r²SCAN predicts that Cu<sub>2</sub>In<sub>2</sub>SeS<sub>3</sub> in #5 has a r2SCAN electron-phonon coupling constant λ at a doping of 0.1 holes per atom of 0.18, an ω<sub>log</sub> (r2SCAN, 0.1 holes/atom) of 12.6 meV, an anisotropic T<sub>c</sub> at a doping of 0.1 holes per atom (r2SCAN) of 0.0 K and a r2SCAN-calculated critical temperature for superconductivity at a hole doping level of 0.1 per atom of 0.0 K.

r²SCAN+rVV10 gives K2TlPbCl6 in P21/c an EFG V<sub>zz</sub> (Pb) of 2.11 ×10²¹ V/m² and a (V<sub>xx</sub> − V<sub>yy</sub>)/V<sub>zz</sub> at the Pb site of 0.86.

r²SCAN gives Hf2NbSn in P4/mmm an imaginary part of the dielectric constant due to interband transitions at 0.5 eV of 38, an imaginary part of the dielectric constant due to interband transitions at 0.75 eV of 34, an imaginary part of the dielectric constant due to interband transitions at 1 eV of 28, an imaginary part of the dielectric constant due to interband transitions at 1.25 eV of 30, an imaginary part of the dielectric constant due to interband transitions at 1.5 eV of 27 and an imaginary part of the dielectric constant due to interband transitions at 2 eV of 18.

rev-vdW-DF2 gives a freestanding sheet of HfZrTiS6 in Cm, no. 8 (2 layers) a surface IP of 6.34 eV.

r²SCAN gives Ba<sub>4</sub>SrGaAl<sub>5</sub> in #187 a density ρ of 4.05 g/cm3.

r²SCAN+rVV10 predicts that LaYTe2 in R3m has a reflectance dip wavelength of 530 nm and a reflectivity at the dip wavelength of 15 %.

r²SCAN+rVV10 gives Zn<sub>3</sub>P<sub>2</sub>(101) on a Li<sub>2</sub>S(111) substrate a work of separation W<sub>sep</sub> of 0.892 J m⁻², a shortest nearest-neighbour distance across the interface of 2.44 Å and an interfacial dipole energy of 2.09 eV.

r²SCAN+rVV10 with HSE06 band edges predicts that K vacancy in KSb in P21/c (site 4e at 0.24 0.67 0.53, in the growth that favours it most) (remark: further charges may be stable) has an E<sub>form</sub> at the VBM (q = 0) of 1.02 eV and an E<sub>form</sub> at the VBM (q = -1) of 1.11 eV.

r²SCAN+rVV10 with HSE06 band edges gives Sn substituting for In in KInBr<sub>4</sub> in #52 a zero-phonon transition energy for hole capture by the q = 0 defect of 2.24 eV, a relaxation energy for hole capture in charge state 0 of 1.03 eV, a mean phonon energy of the q → q + 1 hole-capture transition with q = 0 of 16 meV, a lower limit of the Huang-Rhys parameter for hole capture at q = 0 of 63.7, a classical activation barrier to radiationless hole capture at a centre of charge 0 of 0.35 eV and a luminescence band maximum for radiative capture of a hole by the defect with charge 0 of 1.20 eV.

r²SCAN gives GdNi<sub>2</sub>P<sub>2</sub> in #139 an average Bader volume per Gd atom of 15.6 Å³, an average Bader volume per Ni atom of 11.4 Å³ and an average Bader volume per P atom of 16.1 Å³.

r²SCAN+rVV10 with HSE06 band edges gives the Ag vacancy in BaAg<sub>2</sub>SnSe<sub>4</sub> in #23 (Δμ at the growth limit of lowest defect ΔH<sub>f</sub>) an E<sub>form</sub> at the VBM (q = 0) of -0.03 eV and an E<sub>form</sub> at the VBM (q = -1) of 0.00 eV.

r²SCAN gives Ba2CuPO in P21/m a calculated energy band gap of 0.77 eV.